HSE06 hybrid DFT run on CdZnHgMgTe₄ in Cm, no. 8, -3% biaxial strain in the (010) plane finished: computed Eg = 1.39 eV
r²SCAN+rVV10 run on C₇H₅Br₂NS in P2₁/c, no. 14 finished: hole effective mass at 4° from the a* axis = 3.8 mₑ, b-axis hole mass mh,b = 8.1 mₑ, hole effective mass mh* at 4° from [001] = 36 mₑ
PBEsol+SOC run on Co3NiCu2Sn2 in Fmmm finished: density of states within about 0.4 eV of the Fermi energy = 1.047 states/eV per atom, highest spin moment of any atom = 0.627 μB, largest magnitude of the atomic orbital moment μL = 0.046 μB
DFT (PBEsol) run on Mg₂YCu₂ intermetallic in I4/mmm, no. 139 finished: formation energy per atom = -0.12 eV atom⁻¹
r2SCAN meta-GGA run on KScF₄ (potassium scandium fluoride) in C2/m, no. 12 finished: bulk modulus = 32.7 GPa
r²SCAN+rVV10 run on VSbSe₃ in Pnma, no. 62, at 300 K finished: third-order anharmonic force in classically sampled thermal configurations as a percent of the harmonic force = 17, 4ph percentage of the scattering rate of heat-carrying modes = 11, percentage of lattice thermal conductivity from wave-like tunnelling = 3
r2SCAN meta-GGA run on KGdC₂O₆ in C2/c, no. 15 finished: largest sphere-integrated spin magnetic moment = 6.87 μB
r2SCAN meta-GGA run on In3BN2P2 in P3m1 finished: density of states within about 0.2 eV of the Fermi energy = 0.088 states/eV per atom
r²SCAN+rVV10 run on ZnRh₂Te₄ (zinc rhodium telluride) in Fd-3m, no. 227, at 600 K finished: lattice heat conductivity = 4.8 W m-1 K-1, lattice contribution to thermal conductivity in the isotopically pure limit = 4.8 W m-1 K-1, κph with boundary scattering for 100 nm grains = 2.7 W m-1 K-1, lattice thermal diffusivity αL = 2.9 mm²/s, volumetric specific heat at constant volume = 1.65 MJ/(m³ K), heat-capacity-weighted anharmonic linewidth-to-frequency ratio in percent = 1.4
DFT (PBEsol) run on Co₂Ni₃Cu₂Al₇ intermetallic in Amm2, no. 38, -3% biaxial strain in the (010) plane, other dimensions held finished: density of states within about 0.4 eV of the Fermi energy = 0.364 states/eV per atom, strain energy = 29.81 meV/atom, ⟨σ∥⟩ (tension positive) = -14.44 GPa
HSE06 hybrid DFT run on Li₃Ca₂OsO₆ (lithium calcium osmium oxide) in C2/m, no. 12 finished: computed Eg = 2.96 eV
r²SCAN+rVV10 run on SnSb₇ (tin antimonide) in Pm, no. 6 finished: intraband plasma frequency = 3.89 eV, vF,rms = 8.24 ×10⁵ m/s, λ × ρ0 = 28.3 ×10⁻¹⁶ Ω m², plasma frequency along the direction where it is lowest = 3.15 eV, largest principal value of ωp = 4.41 eV, product of bulk resistivity and mean free path (ρ0λ) along the optimal axis = 23.3 ×10⁻¹⁶ Ω m²
HSE06 hybrid DFT run on Na₆AlF₁₂ (sodium aluminum fluoride) in R-3, no. 148 finished: maximum absolute site-projected moment within F spheres = 0.49 μB
r2SCAN meta-GGA run on Ru2PdGa3 in Cmmm finished: optical reflectivity R at 450 nm = 48 %, optical reflectivity R at 550 nm = 49 %, optical reflectivity R at 633 nm = 50 %, optical reflectivity R at 650 nm = 50 %
r²SCAN+rVV10 run on Ni₂TaSe₂S in P2₁/m, no. 11 (remark: metallic, and in good metals electrons carry most of the heat) finished: bulk/shear modulus ratio = 1.85, speed of sound (longitudinal) = 3.28 km/s, shear sound velocity = 1.84 km/s, mean sound velocity vm = 2.05 km/s, ΘD = 230 K, κ_min = 0.55 W m-1 K-1
r2SCAN meta-GGA run on Mg3Rh3In in R-3m finished: Vzz(Mg) = 2.44 ×10²¹ V/m², asymmetry parameter of the electric field gradient at Mg = 0.07, magnitude of CQ(Mg) = 11.8 MHz, maximum magnesium nuclear quadrupole resonance (NQR) frequency = 3.52 MHz, Vzz(Rh) = 5.87 ×10²¹ V/m², asymmetry parameter of the electric field gradient at Rh = 0.18